Formula	Space group	Functional	Result
BaAc2O4	I-42d	r2SCAN meta-GGA	volume of the unit cell 492.8 Å³; number of formula units Z 4
Mg4Sn3Se5Te2	R3m	r2SCAN meta-GGA	volume of the unit cell (hexagonal axes, Z = 3) 1051 Å³; volume per atom 25.02 Å³